Simulation summary

[r²SCAN] Ti₃CPN (P3̄m1, #164) (remark: metallic, and in good metals electrons carry most of the heat): Pugh's ductility index (B/G) = 1.46, longitudinal wave speed cL = 9.35 km/s, vt = 5.60 km/s, average sound velocity = 6.20 km/s, Debye temperature = 818 K, minimum lattice thermal conductivity κ_min = 2.2 W m-1 K-1
[r²SCAN] RuCoYSi₂ (I4̄m2, #119) (remark: metallic, and in good metals electrons carry most of the heat): Pugh's ductility index (B/G) = 1.59, longitudinal wave speed cL = 6.69 km/s, vt = 3.91 km/s, average sound velocity = 4.34 km/s, Debye temperature = 518 K, minimum lattice thermal conductivity κ_min = 1.3 W m-1 K-1
[r²SCAN] Al₄GaIrSc (P4/mmm, #123) (remark: metallic, and in good metals electrons carry most of the heat): Pugh's ductility index (B/G) = 1.58, longitudinal wave speed cL = 5.98 km/s, vt = 3.50 km/s, average sound velocity = 3.88 km/s, Debye temperature = 451 K, minimum lattice thermal conductivity κ_min = 1.1 W m-1 K-1
[r²SCAN] SrLaCu3 (Cmcm) (remark: metallic, and in good metals electrons carry most of the heat): Pugh's ductility index (B/G) = 2.66, longitudinal wave speed cL = 2.83 km/s, vt = 1.42 km/s, average sound velocity = 1.59 km/s, Debye temperature = 163 K, minimum lattice thermal conductivity κ_min = 0.38 W m-1 K-1
[r²SCAN] InMg₃ (I4/mmm, #139) (remark: metallic, and in good metals electrons carry most of the heat): Pugh's ductility index (B/G) = 2.11, longitudinal wave speed cL = 4.55 km/s, vt = 2.45 km/s, average sound velocity = 2.74 km/s, Debye temperature = 289 K, minimum lattice thermal conductivity κ_min = 0.66 W m-1 K-1
[r2SCAN+U] YCrWO6 (Pna21): Pugh's ductility index (B/G) = 1.83, longitudinal wave speed cL = 6.80 km/s, vt = 3.83 km/s, average sound velocity = 4.26 km/s, Debye temperature = 563 K, minimum lattice thermal conductivity κ_min = 1.6 W m-1 K-1
[r2SCAN+rVV10] In₂BaTe₄ (I422, #97): Pugh's ductility index (B/G) = 1.61, longitudinal wave speed cL = 2.87 km/s, vt = 1.67 km/s, average sound velocity = 1.85 km/s, Debye temperature = 165 K, minimum lattice thermal conductivity κ_min = 0.31 W m-1 K-1
[r²SCAN] GaCdCuS₃ (Cm, #8): Pugh's ductility index (B/G) = 2.68, longitudinal wave speed cL = 4.93 km/s, vt = 2.46 km/s, average sound velocity = 2.76 km/s, Debye temperature = 300 K, minimum lattice thermal conductivity κ_min = 0.73 W m-1 K-1
[r²SCAN] Ta4NbC4 (I4/m) (remark: metallic, and in good metals electrons carry most of the heat): Pugh's ductility index (B/G) = 1.57, longitudinal wave speed cL = 6.31 km/s, vt = 3.71 km/s, average sound velocity = 4.11 km/s, Debye temperature = 532 K, minimum lattice thermal conductivity κ_min = 1.4 W m-1 K-1
[r2SCAN+rVV10] potassium sulfide (K₂S) (P6₃/mmc, #194): Pugh's ductility index (B/G) = 2.14, longitudinal wave speed cL = 4.19 km/s, vt = 2.25 km/s, average sound velocity = 2.51 km/s, Debye temperature = 247 K, minimum lattice thermal conductivity κ_min = 0.53 W m-1 K-1
[r²SCAN] Ru₅TaSc₂B₂ (P4/mbm, #127) (remark: metallic, and in good metals electrons carry most of the heat): Pugh's ductility index (B/G) = 2.08, longitudinal wave speed cL = 6.33 km/s, vt = 3.43 km/s, average sound velocity = 3.83 km/s, Debye temperature = 477 K, minimum lattice thermal conductivity κ_min = 1.3 W m-1 K-1
[r²SCAN] Fe₅MnTa₆ (Immm, #71) (remark: metallic, and in good metals electrons carry most of the heat): Pugh's ductility index (B/G) = 2.53, longitudinal wave speed cL = 4.93 km/s, vt = 2.51 km/s, average sound velocity = 2.81 km/s, Debye temperature = 345 K, minimum lattice thermal conductivity κ_min = 0.94 W m-1 K-1
[r2SCAN+rVV10] IrSnK₃Cl₈ (Pmn2₁, #31): Pugh's ductility index (B/G) = 2.05, longitudinal wave speed cL = 3.04 km/s, vt = 1.65 km/s, average sound velocity = 1.84 km/s, Debye temperature = 184 K, minimum lattice thermal conductivity κ_min = 0.40 W m-1 K-1
[r2SCAN+rVV10] Ca4Bi3 (I-43d) (remark: metallic, and in good metals electrons carry most of the heat): Pugh's ductility index (B/G) = 2.08, longitudinal wave speed cL = 3.29 km/s, vt = 1.78 km/s, average sound velocity = 1.99 km/s, Debye temperature = 187 K, minimum lattice thermal conductivity κ_min = 0.38 W m-1 K-1
[r2SCAN+U] InFeZn₃O₆ (R3m, #160): Pugh's ductility index (B/G) = 3.10, longitudinal wave speed cL = 6.31 km/s, vt = 3.00 km/s, average sound velocity = 3.37 km/s, Debye temperature = 440 K, minimum lattice thermal conductivity κ_min = 1.3 W m-1 K-1
[r²SCAN] Cr₄NbZr (F4̄3m, #216) (remark: metallic, and in good metals electrons carry most of the heat): Pugh's ductility index (B/G) = 3.00, longitudinal wave speed cL = 6.43 km/s, vt = 3.09 km/s, average sound velocity = 3.47 km/s, Debye temperature = 425 K, minimum lattice thermal conductivity κ_min = 1.2 W m-1 K-1